1. triclinic NbP2S6 (P1): r2SCAN+rVV10 electron effective mass m* 1.80 m0
2. orthorhombic CaZnOSe (Pnma): r2SCAN meta-GGA electron effective mass m* 0.26 m0
3. monoclinic HfSnS4 (C2/m): r2SCAN+rVV10 electron effective mass m* 0.44 m0
4. Ga2Te5 (Cmc21): r2SCAN+rVV10 electron effective mass m* 0.30 m0
5. tetragonal Y2O2Te (I4/mmm), +2% biaxial strain in the (110) plane, other dimensions held: DFT (PBEsol) (remark: doubtful) electron effective mass m* 1.77 m0
6. monoclinic AgSnCl6 (C2/m): r2SCAN+rVV10 electron effective mass m* 7.90 m0
7. AgReCl4 (P-1): r2SCAN+rVV10 electron effective mass m* 4.20 m0
8. trigonal SnO2 (P-3m1), 2D form, 3 layers: r2SCAN meta-GGA electron effective mass m* 0.29 m0
9. triclinic Bi3VO7 (P-1): r2SCAN meta-GGA electron effective mass m* 5.90 m0
10. cubic BaSrGaNbO6 (F-43m), 1 + 1 superlattice: DFT (PBEsol) (remark: doubtful) electron effective mass m* 1.28 m0
11. monoclinic SnS (P21/m), +1% biaxial strain in the (001) plane: r2SCAN+rVV10 electron effective mass m* 0.22 m0; vs observed: unstrained SnS (orthorhombic, Pnma): electron mass = 0.45 m_e (density-of-states)
12. Ca3Li2Zn2P4 (P-3m1): HSE06 hybrid DFT electron effective mass m* 0.21 m0
13. tetragonal Li2CaTiO4 (I-42m): DFT (PBEsol) electron effective mass m* 5.32 m0
14. monoclinic Tl5SbSe4 (C2/m): r2SCAN+rVV10 electron effective mass m* 0.25 m0
15. CsMgSbTe3 (Cmc21): r2SCAN+rVV10 electron effective mass m* 0.20 m0
16. trigonal Rb3Bi2Cl6F3 (P-3m1): r2SCAN+rVV10 electron effective mass m* 0.70 m0
17. tetragonal AgSnSeF (P4/nmm): r2SCAN meta-GGA electron effective mass m* 0.62 m0
18. monoclinic Cs3KAg2As2 (Pm): r2SCAN meta-GGA electron effective mass m* 0.42 m0
19. CsMnCr2O8 (P-1): r2SCAN+U electron effective mass m* 25.00 m0
20. Rb2CeNpN4 (P2/m): r2SCAN meta-GGA electron effective mass m* 8.20 m0
21. RuSiSe (Pmn21): HSE06 with spin-orbit coupling where it matters, over all directions electron effective mass m* 0.72 m0
22. K2Fe(TeO4)2·2H2O (P-1): r2SCAN+U electron effective mass m* 0.66 m0
23. Pb3Te2I2 (C2/m): r2SCAN+rVV10 electron effective mass m* 0.30 m0
24. Hg3Zn2Te5 (I-4m2): r2SCAN+D3(BJ) electron effective mass m* 0.03 m0
25. monoclinic Li2Sb(CO3)(PO4) (P21/m): r2SCAN meta-GGA electron effective mass m* 1.50 m0
26. rhombohedral SiGeSb2Se6 (R-3), R-3 order with 100% unlike pairs: r2SCAN+rVV10 electron effective mass m* 0.16 m0
27. orthorhombic La2CuInS5 (Pnma): r2SCAN meta-GGA electron effective mass m* 0.71 m0
28. tetragonal GeS (P4/nmm): r2SCAN+rVV10 electron effective mass m* 0.22 m0
29. tetragonal ZnNi(CN)4 (P42/mcm): r2SCAN meta-GGA electron effective mass m* 2.90 m0
30. orthorhombic Cs3RbCl4 (Cmmm): r2SCAN+rVV10 electron effective mass m* 0.43 m0
31. orthorhombic InGaAl3As5 (Imm2): DFT (PBEsol) electron effective mass m* 0.07 m0
32. tetragonal Tl2NaInF6 (I4/m): TASK electron effective mass m* 0.63 m0